Simulation summary

| Crystal | Space group | Case | Theory | Remark | Result |
|---|---|---|---|---|---|
| KCuO2 | Cmcm | at 300 K | DFT-r2SCAN | - | median mean free path of heat-carrying phonons 8.1 nm; κ-weighted median phonon speed 3.5 km/s; median phonon scattering time for heat-carrying modes 1.9 ps |
| C₉H₈N₂O₇ | Fdd2, no. 43 | - | DFT-HSE06 | - | calculated direct band gap 5.98 eV; calculated band gap with SOC 5.98 eV |
| CaMgS₂ | Cmcm, no. 63 | - | DFT-r2SCAN | - | electron effective mass m_e* along the c direction 0.36 m0; effective electron mass in the a direction 0.81 m0; electron m* (∥ b) 1.1 m0 |
| ScTiIr₂ | P4/mmm, no. 123 | - | DFT-r2SCAN | - | ⟨q_Bader⟩(Sc) 1.62 e; ⟨q_Bader⟩(Ti) 1.57 e; ⟨q_Bader⟩(Ir) -1.59 e |
| Ta₅Co | Cmmm, no. 65 | - | DFT-PBEsol | - | lowest zone-center optical phonon frequency (negative if imaginary) 96.56 cm⁻¹ |
| C₂H₁₂F₆N₆Zr | P1̄, no. 2 | - | r2SCAN+rVV10 | - | n(H 1s) per atom summed over filled states 0.5; VBM-referenced center of mass of the occupied H 1s partial DOS -7.18 eV; n(F 2p) per atom summed over filled states 5.6; VBM-referenced center of mass of the occupied F 2p partial DOS -3.16 eV |
| CsLiVCl₆ | P312, no. 149 | - | r2SCAN+U+rVV10 | - | energy above the convex hull 61 meV/atom; density 2.54 g/cm^3 |
| MgHg₂S₃ | Cm, no. 8 | Imm2 order | DFT-HSE06 | - | mean atomic volume 24.8 Å³ per atom |
| MgCoP₂O₇ | P2₁/c, no. 14 | - | r2SCAN+U | - | mean Bader atomic volume of magnesium 5.0 Å3; mean Bader atomic volume of cobalt 9.7 Å3; mean Bader atomic volume of phosphorus 2.7 Å3; mean Bader atomic volume of oxygen 14.4 Å3 |
| a-Hf₀.₄₆Ti₀.₃₇Zr₀.₁₇O₂ | - | - | DFT-r2SCAN | a learned potential made the glass | static dielectric constant 23.508 |
| CrB-type ZrSi | - | - | HSEsol | - | average DOS within approximately ±0.2 eV of the Fermi level 0.232 states/eV per atom; average Fermi velocity 5.762 10⁵ m/s |
| Y2ScGa | P4/mmm | - | DFT-r2SCAN | - | bandwidth of spin-wave excitations 453 meV |